First-principles data

## WMnMg2O6 (P21/c)
PBEsol results
average Mg-site bond length (8 nearest neighbors): 2.349 Å